First-principles data

monoclinic ZrMgY2O6 [No. 14] / r²SCAN / net moment m per formula unit: 0.00 μ_B
K3VS4 [Cmc21] / r2SCAN+rVV10 / net magnetic moment: 0.00 μB/formula unit
orthorhombic TaCuNa2Se4 [No. 70] / r²SCAN / magnetic moment per formula unit: 0.00 μB
C2H7GdO8S [P-1] / r2SCAN+rVV10 / magnetic moment: 7.00 μB per formula unit
monoclinic NpSe3 [No. 11] / rVV10+SOC (remark: other calculations of this phase find no net moment) / net moment m per formula unit: 2.74 μ_B
monoclinic Ba2CN2Cl2 [No. 12] / r2SCAN+rVV10 / magnetic moment: 0.00 μB per formula unit
monoclinic TiSc2CaS6 [No. 12] / r2SCAN+D3 / magnetic moment: 0.00 μB per formula unit
MnF3 [P2/c] / r2SCAN+U+rVV10 / total magnetization: 4.0 μB per formula unit
tetragonal GaCd2CuTe4 [No. 82] / r2SCANh / magnetic moment: 0.00 μB/formula unit
monoclinic Ba6As2NSe [No. 14] / r2SCAN+rVV10 / total spin moment: 0.96 μB per formula unit
tetragonal NiCo2 [No. 129] / GGA-PBEsol (remark: another spin order may be lower) / magnetic moment: 3.95 μB/formula unit
monoclinic Hf2N2Po [No. 14] / r²SCAN / magnetic moment: 0.00 μB per formula unit